DFT results

Ta₂Ni₃Si in P6₃/mmc | DFT (PBE) | unit cell volume (12 atoms): 156.7 Å³